Calculated properties

Compound, Symmetry, System, Functional, Remark, Result
GaAl(PO4)2, C2, -, r²SCAN, -, powder SHG coefficient 0.34 pm/V; largest second-harmonic generation d coefficient for all-parallel polarisations 0.58 pm/V; Miller's delta 0.155 pm/V
Au3PtPdBa, P-6m2, -, r²SCAN, -, unscreened intraband plasma energy 4.69 eV; minimum Drude plasma frequency over polarization directions 4.50 eV; lowest plasmon energy ħω_pl 22.72 eV; plasmonic figure of merit −ε′/ε″ at 633 nm 0.22; solar-weighted absorptance of an optically thick sample 44 %; daylight transmittance of a 10 nm film 31 %
Sc8Sn2Te, C2/m, -, r²SCAN, -, N(EF) 0.64 per eV per atom
Mn2TaSc2, Cmmm, -, HSE, doubtful: it relaxed to a cell whose proportions differ from the given one's by over 8%, formation energy per atom 0.22 eV/atom
Cr3FeP4, Pm, -, r²SCAN, -, net magnetization 0.30 μB per atom
YMgZn2, P63/mmc, -, r²SCAN, -, ρλ along the worst axis 35.8 ×10⁻¹⁶ Ω m²
Zn2FeZr3, Cmmm, -, r²SCAN, -, net magnetization 0.017 T; spin polarization P at the Fermi energy 52 %
Mg4SrBaN4, P-3m1, -, r²SCAN, -, high-frequency dielectric constant ε∞ (r2SCAN) 5.82
Y6Ir2AuTe3, C2/m, -, r²SCAN+rVV10, -, atomic volume 26.9 A^3/atom
In3Ni2Ba, Cmcm, -, r²SCAN, -, imaginary part of the dielectric constant due to interband transitions at 0.5 eV 77; imaginary part of the dielectric constant due to interband transitions at 0.75 eV 35; imaginary part of the dielectric constant due to interband transitions at 1 eV 25; imaginary part of the dielectric constant due to interband transitions at 1.25 eV 21; imaginary part of the dielectric constant due to interband transitions at 1.5 eV 18; imaginary part of the dielectric constant due to interband transitions at 2 eV 15
palladium thiophosphate, P-3m1, "sulfur self-interstitial, Δμ at the growth limit of lowest defect ΔHf", r²SCAN+rVV10 with HSE06 band edges, -, formation energy at the VBM for charge state +2 0.32 eV; formation energy at the VBM for charge state +1 0.78 eV; formation energy at the VBM for charge state 0 1.48 eV; formation energy at the VBM for charge state -1 3.54 eV
Y6CN2S3, C2/m, -, r²SCAN, -, unscreened intraband plasma energy 4.26 eV; minimum Drude plasma frequency over polarization directions 3.86 eV; lowest plasmon energy ħω_pl 1.68 eV; spectral width of the transmission window above the plasmon 0.00 eV; solar-weighted absorptance of an optically thick sample 60 %; daylight transmittance of a 10 nm film 72 %
CuCaSrBa2, P4/mmm, -, r²SCAN, -, bare plasma frequency ωpl 2.35 eV; rms Fermi velocity ⟨v_F²⟩^(1/2) 3.62 ×10⁵ m/s; product of electrical resistivity ρ and carrier mean free path λ 35.4 ×10⁻¹⁶ Ω m²; lowest plasma frequency ωp 2.25 eV; maximum plasma frequency 2.40 eV; resistivity scaling figure of merit ρλ for the best axis 34.5 ×10⁻¹⁶ Ω m²
Pb2HfGeN4, Cm, on the lattice of Sn2HfGeN4, r²SCAN, without LO-TO splitting, ω_max(Γ) 851 cm⁻¹
P42/mnm TaO2(100) on Pmc21 AlGaN2(100) [wurtzite (11-20)], -, -, r²SCAN+rVV10 with HSE06 band edges, this method failed a lab check: a barrier's change between two metals on one substrate, n-type SBH 1.31 eV; p-type SBH 3.08 eV
Sb2TeSe2, R3m, "substitutional fluorine on the tellurium site, Δμ at the growth limit of lowest defect ΔHf", r²SCAN+rVV10 with HSE06 band edges, -, energy of defect formation with the Fermi level at the gap centre 1.21 eV
BiNi5La12, Immm, -, r²SCAN, -, ρλ along the worst axis 35.6 ×10⁻¹⁶ Ω m²
Mg3BaSe4, P63/mmc, -, GGA-PBEsol, without LO-TO splitting, ω_max(Γ) 302 cm⁻¹
defect chalcopyrite mercury selenogallate, I-4, -, r²SCAN+rVV10, -, net magnetization 0.00 μB per atom
SrLaIr2Ga2, P-3m1, "(11-20) surface, 6.4 Å film", HSE, -, electronic density of states near the Fermi level (within about 0.2 eV) 0.487 states/eV per atom
ordered HgSe0.8Te0.2, R3m, +2.4% axial strain along [0001] at fixed cross-section, SevenNet-0 (machine-learned potential), without LO-TO splitting, ω_max(Γ) 151 cm⁻¹
GaMn3Li2O8, C2/m, -, r²SCAN+U, -, atomic volume 10.0 A^3/atom
Ba4TiSb4, P42/nmc, Al on Ti's site, r²SCAN+rVV10 with HSE06 band edges, further charges may be stable, ε(0/-) − Ev 0.12 eV; Ec − ε(0/-) 0.96 eV
Cs4CNBr3, Aem2, element: C, "GIPAW in r²SCAN-L, on the structure from r²SCAN", -, mean isotropic ¹³C chemical shift δ_iso 168.2 ppm; largest span of ¹³C's shielding 379 ppm